Ti3ZnO (Cmcm) | r2SCAN | Fermi-level DOS projected onto Ti 3d orbitals (per eV per Ti atom) 0.92 | Fermi-level DOS projected onto Zn 3d orbitals (per eV per Zn atom) 0.030 | Fermi-level DOS projected onto O 2p orbitals (per eV per O atom) 0.030